Computed values

| Compound | Symmetry | Functional | Remark | Result |
|---|---|---|---|---|
| hexagonal Y3CuGeS7 | P63 | r2SCAN shifted to the HSE06 gap | - | refractive index at 589 nm (across c) 2.77; refractive index at 589 nm (along c) 2.70 |
| MgV4Co5 | P4/mmm | DFT (r2SCAN) | doubtful: two programs disagree under PBEsol | refractive index at 589 nm 4.755; extinction coefficient at 589 nm 3.211; refractive index at 193 nm 1.014; extinction coefficient at 193 nm 2.190 |
| triclinic (NH4)2Nd2(CO3)(C2O4)3·2H2O | P-1 | r2SCAN+rVV10 shifted to the HSE06 gap | - | refractive index at 589 nm (at 18° from a) 1.62; refractive index at 589 nm (at 21° from b) 1.63; refractive index at 589 nm (at 40° from c) 1.70 |
| monoclinic LiPaSeS2 | P21/m | r2SCAN shifted to the HSE06 gap | - | refractive index at 589 nm (at 21° from a) 3.07; refractive index at 589 nm (along b) 3.59; refractive index at 589 nm (at 15° from c) 3.97 |
| monoclinic KMnPuTe3 | P21/m | r2SCAN+rVV10 shifted to the HSE06 gap | - | refractive index at 589 nm (at 37° from a) 2.48; refractive index at 589 nm (at 52° from c) 2.93; refractive index at 589 nm (along b) 3.10 |
| monoclinic yttrium metaphosphate | P21/m | r2SCAN shifted to the HSE06 gap | - | refractive index at 589 nm (along b) 1.55; refractive index at 589 nm (nearly perpendicular to the bc plane) 1.57; refractive index at 589 nm (at 4° from c) 1.58 |
| CsBiSnTe3 | P21/m | r2SCAN shifted to the HSE06 gap + SOC | - | refractive index at 589 nm (along b) 3.47; refractive index at 589 nm (at 19° from a) 3.76; refractive index at 589 nm (at 41° from c) 4.25 |
| triclinic KIrHCl6 | P1 | r2SCAN+rVV10 shifted to the HSE06 gap | - | refractive index at 589 nm (at 23° from c) 1.16; refractive index at 589 nm (at 62° from b) 1.21; refractive index at 589 nm (at 31° from a) 1.84 |
| orthorhombic caesium telluride | Pnma | r2SCAN+rVV10 shifted to the HSE06 gap | - | refractive index at 589 nm (along a) 2.19; refractive index at 589 nm (along b) 2.25; refractive index at 589 nm (along c) 2.28 |
| monoclinic CoOF3 | C2/m | r2SCAN+U+rVV10 shifted to the HSE06 gap | - | refractive index at 589 nm (along b) 1.69; refractive index at 589 nm (at 4° from c) 1.73; refractive index at 589 nm (nearly perpendicular to the bc plane) 1.92 |
| monoclinic RbTl2SeF | P21/m | r2SCAN+rVV10 shifted to the HSE06 gap | - | refractive index at 589 nm (nearly perpendicular to the ab plane) 2.68; refractive index at 589 nm (at 6° from a) 3.64; refractive index at 589 nm (along b) 3.71 |
| trigonal BaFeTeO6 | P312 | r2SCAN+U shifted to the HSE06 gap | - | refractive index at 589 nm (across c) 2.14; refractive index at 589 nm (along c) 2.01 |
| triclinic CaHgP2O7 | P-1 | r2SCAN shifted to the HSE06 gap | - | refractive index at 589 nm (at 49° from c) 1.76; refractive index at 589 nm (at 42° from c) 1.79; refractive index at 589 nm (at 8° from b) 1.80 |
| triclinic RaFe2(P2O7)2 | P-1 | r2SCAN+U shifted to the HSE06 gap | - | refractive index at 589 nm (at 36° from c) 1.70; refractive index at 589 nm (at 52° from b) 1.72; refractive index at 589 nm (at 41° from a) 1.74 |
| monoclinic RbHgAuS2 | P2/c | r2SCAN+rVV10 shifted to the HSE06 gap | - | refractive index at 589 nm (nearly perpendicular to the bc plane) 2.46; refractive index at 589 nm (along b) 2.52; refractive index at 589 nm (at 7° from c) 2.58 |
| monoclinic KAmAsS4 | P21/m | r2SCAN+rVV10 shifted to the HSE06 gap | - | refractive index at 589 nm (along b) 1.59; refractive index at 589 nm (at 8° from a) 1.98; refractive index at 589 nm (nearly perpendicular to the ab plane) 2.15 |